Computed values

1. CdSe(0001) covered by ZrIr₃: r²SCAN with HSE06 band edges (remark: this method failed its lab check) electron injection barrier -0.40 eV, hole injection barrier 1.82 eV
2. CuAu-I-type MnPt(110) on top of rhombohedral RbSmO₂(10-14): r²SCAN+rVV10 with HSE06 band edges (remark: this method failed a lab check: a barrier's change between two metals on one substrate; 4f levels left out) electron injection barrier 1.95 eV, hole injection barrier 2.94 eV
3. cubic Ir(110) on top of orthorhombic Ag₂GeO₃(001): r²SCAN+rVV10 with HSE06 band edges (remark: this method failed a lab check: a barrier's change between two metals on one substrate) electron injection barrier 0.26 eV, hole injection barrier 0.98 eV
4. ZnTe(001) covered by ScSi: r²SCAN with HSE06 band edges (remark: this method failed a lab check: a barrier's change between two contacts on one III–V crystal; this method failed a lab check: a barrier's change between two nitrides or other such compounds on Si or Ge) electron injection barrier 0.950 eV, hole injection barrier 1.01 eV
5. Nb on SiGe(001): r²SCAN with HSE06 band edges electron injection barrier 0.49 eV, hole injection barrier 0.55 eV
6. Sb_Si substitutional impurity at the PtSi(001)∥Si(001) interface, 0.84 x 10^14 cm^-2: DFT (r2SCAN) (remark: the Fermi level reaches a band edge; an idealized interface; this method failed its lab check) Φ_Bn 0.59 eV, Φ_Bp 0.19 eV
7. In(101) coating on CaMoO₄(112): r²SCAN+rVV10 with HSE06 band edges electron injection barrier 0.54 eV
8. Cmc21 MoP2(010) on P63mc AlN(10-10): r²SCAN+rVV10 with HSE06 band edges (remark: this method failed a lab check: a barrier's change between two metals on one substrate) electron injection barrier 1.69 eV, hole injection barrier 3.96 eV
9. P4/mbm V3B2(100) on Pnma SrH2(100): r²SCAN+rVV10 with HSE06 band edges (remark: this method failed a lab check: a barrier's change between two metals on one substrate) electron injection barrier 0.603 eV, hole injection barrier 3.61 eV
10. orthorhombic V₃B₄(001) on top of tetragonal AlInP₂(100) [zincblende (110)]: r²SCAN+rVV10 with HSE06 band edges (remark: this method failed a lab check: a barrier's change between two metals on one substrate) electron injection barrier 1.01 eV, hole injection barrier 1.18 eV
11. O-terminated diamond(001) covered by Zr₂Si: r²SCAN with HSE06 band edges (remark: this method failed its lab check) electron injection barrier 3.08 eV, hole injection barrier 2.21 eV
12. Pd(001) coating on LaAlO₃(11−20): r²SCAN+rVV10 with HSE06 band edges electron injection barrier 2.20 eV
13. diamond(111) covered by Os: r²SCAN with HSE06 band edges (remark: this method failed its lab check) electron injection barrier 4.64 eV, hole injection barrier 0.66 eV
14. ZnO(0001) covered by YCu₅: r²SCAN with HSE06 band edges (remark: this method failed its lab check) electron injection barrier -0.46 eV, hole injection barrier 2.96 eV
15. tetragonal Mo₅Si₃(110) on top of cubic SiC₂N₄(110), coincidence cell 2: r²SCAN+rVV10 with HSE06 band edges (remark: this method failed a lab check: a barrier's change between two metals on one substrate) electron injection barrier 3.18 eV, hole injection barrier 2.38 eV
16. diamond(001) covered by CaSi: r²SCAN with HSE06 band edges (remark: this method failed its lab check) electron injection barrier 4.03 eV, hole injection barrier 1.26 eV